With r²SCAN, we obtain for InMnCs₂F₆ in P4₂/mmc a largest altermagnetic band splitting of 0.48 eV, an average altermagnetic spin splitting of 0.067 eV and an E(lowest non-altermagnetic order) − E(lowest altermagnetic order) of 3.3 meV per magnetic atom.
With r2SCAN+U, we obtain for V₂GaO₄ in I4₁md a largest altermagnetic band splitting of 0.33 eV and an average altermagnetic spin splitting of 0.049 eV.
With r²SCAN, we obtain for SrFeN in Cmcm a largest altermagnetic band splitting of 0.20 eV, an average altermagnetic spin splitting of 0.048 eV and an E(lowest non-altermagnetic order) − E(lowest altermagnetic order) of -0.2 meV per magnetic atom.